Simulation summary

## Ag₂V₉O₁₉ (C2/m)
r2SCAN results
remark: another spin order may be lower
total magnetic moment: 9.0 μB/formula unit

## HoSH (P6̄m2)
v2-sregTM results
remark: another spin order may be lower
magnetic moment: 3.94 μB/formula unit

## Bi₃TeS₂ (P3̄m1)
r2SCAN+rVV10 results
magnetic moment: 0.00 μB per formula unit

## Fe₃Zn (R3̄m)
HSE06 results
remark: another spin order may be lower
magnetic moment: 8.65 μB per formula unit

## Zr10Ir3Bi3O2 (P-62m)
PBEsol results
magnetic moment: 0.00 μB/formula unit

## CuZn₂ (Cmcm)
r2SCAN+rVV10 results
magnetic moment per formula unit: 0.00 μB

## ThGa₂ (P6/mmm)
PBE results
magnetic moment per formula unit: 0.00 μB

## URhSn (P6̄2m)
LDA results
remark: other calculations of this phase find no net moment
net moment: 2.08 μB/formula unit

## DyCu₂Si₂ (P4/nmm)
r2SCAN results
remark: 4f moments left out
total spin moment: 0.00 μB per formula unit

## Cu₂O(SeO₄) (P1̄)
r2SCAN results
magnetic moment per formula unit: 1.00 μB

## anti-ReO3-type trisodium nitride
r2SCAN results
net magnetic moment: 0.00 μB/formula unit

## NaRuO₃ (Pnma)
HSE06 results
net moment per formula unit: 0.00 μB

## Cs₂GeTe₂S (C2/m)
r2SCAN results
magnetic moment: 0.00 μB/formula unit

## Be₂TaVP₂ (P6̄m2)
PBE results
remark: another spin order may be lower
total spin moment per formula unit: 1.20 μB

## Ba2MnCd3As4 (P21/m)
r2SCAN+rVV10 results
total magnetic moment: 0.00 μB/formula unit

## Ta₂TcOs (Fm3̄m)
r2SCAN results
magnetic moment per formula unit: 0.00 μB

## KIr2B2 (I4/mmm)
PBE results
magnetic moment per formula unit: 0.00 μB

## Hf3Ni2Si3 (Cmcm)
PBE results
M_tot per f.u.: 0.00 μ_B

## Mn₂CuGe (P4/mmm)
HSE06 results
remark: doubtful: it relaxed to a cell whose proportions differ from the given one's by over 8%; other calculations of this phase find no net moment
total spin moment: 8.53 μB/formula unit

## Ca₂Sc₈Pt₉ (I4/mmm)
r2SCAN results
magnetic moment: 0.00 μB/formula unit

## Mn₅Fe₂Ni₃ (Cmmm)
r2SCAN results
remark: doubtful: this method may have relaxed the cell to another structure than the given one; another spin order may be lower
total spin moment: 26.67 μB per formula unit

## FeGa (Cmcm)
HSE06 results
remark: not the ground state
net moment per formula unit: 2.69 μB

## Ba₂VTaO₆ (P4/mmm)
r2SCAN results
remark: another spin order may be lower
total magnetic moment per formula unit: 1.85 μB

## RbCeGaSe₄ (P2₁/m)
r2SCAN+rVV10 results
M_tot: 0.00 μB per formula unit

## CsKRhCl₆ (P312)
r2SCAN+rVV10 results
net moment: 0.00 μB/formula unit

## RbBaGdH₆ (Pmn2₁)
r2SCAN results
magnetic moment: 0.00 μB/formula unit

## CaRhIn₄ (Pmma)
r2SCAN results
total magnetic moment: 0.00 μB per formula unit

## Ba₂Pt (R3̄m)
r2SCAN+rVV10 results
net magnetic moment: 0.00 μB per formula unit

## NiWO4 (P2/c)
SCAN results
remark: other calculations of this phase find no net moment
M_tot: 2.00 μB per formula unit

## Al₂HfS₅ (P1̄)
r2SCAN+rVV10 results
magnetic moment per formula unit: 0.00 μB

## NiPd7In2Al2 (Pm)
r2SCAN+rVV10 results
total spin moment: 0.00 μB/formula unit

## Mo2IrB2 (Pnnm)
revTPSS results
net magnetic moment: 0.00 μB/formula unit